Computed values

1. RhAsO₄ (Cmmm): DFT (r2SCAN) unit-cell volume 119.0 Å³, number of atoms in the cell 12, volume per atom 9.914 Å³